Simulation summary

Compound & Space group & Case & Theory & Remark & Result & lab value \\
\hline
MgPdCl$_{6}$ & R3, #146 & - & r²SCAN+rVV10 & - & volume 23.1 Å³ per atom & - \\
Ba$_{3}$UAs$_{4}$ & I-43m, #217 & - & DFT-PBE & - & largest atomic moment 1.35 μB; magnetisation 0.00 T; size of the spin polarisation at Fermi level 0.0 %; lead of parallel spins over the best other order -12 meV per magnetic atom & - \\
RbLuS$_{2}$ & R-3m, #166 & - & DFT (LDA) & doubtful: it includes the strain energy of another functional's geometry & formation energy -1.97 eV per atom & - \\
TiP-type ZrAs & P6$_{3}$/mmc, #194 & -1% biaxial strain in the (0001) plane & WC & - & density of states within about 0.2 eV of the Fermi level 0.294 states/eV per atom; energy relative to the unstrained cell 2.267 meV/atom; mean in-plane stress, positive in tension -1.837 GPa & - \\
LuIr3 & P63/mmc & - & DFT-PBE & - & density 19.05 g/cm³; energy above competing phases 197 meV/atom; cohesive energy 6.95 eV/atom; states at Fermi level 1.04 per eV per atom & - \\
(101) KNiSn$_{3}$ surface & I4mm, #107 & no spin & r²SCAN+rVV10 & - & surface energy 0.68 J/m² & - \\
RbBF$_{4}$ & I4$_{1}$/amd, #141 & - & DFT-PBE & - & formation energy -3.02 eV per atom & RbBF4 (Pnma): formation enthalpy = -1880 kJ/mol \\
Ag$_{4}$TeS$_{7}$ & Pm, #6 & - & DFT (r2SCAN) & - & formation energy -0.06 eV per atom & - \\